Calculated properties

When orthorhombic Rb5OIBr2 (Immm) is calculated with r2SCAN+rVV10, the formation energy is -1.6 eV/atom.

We ran HSE06 on N at the O position (N_O) (site 2 of 4) in monoclinic MnBa2O3 (C2/c) (1 in 12) (remark: not the ground state) and found that its lattice constant a is 5.858 Å, its lattice constant b is 11.52 Å, its lattice constant c is 12.76 Å, its mean distance from the doped site to its nearest neighbour is 1.847 Å and its change in volume per atom is -0.504 %.

When SiGe3O8 (P-4) (-2.4% biaxial strain in the (001) plane) is calculated with r2SCAN, the volume is 15 Å³/atom.

We ran r2SCAN+rVV10 with HSE06 band edges on SiC2N4(110) grown on ZnSe(110) and found that its valence offset (film less substrate) is -0.811 eV and its conduction offset (film less substrate) is 2.41 eV.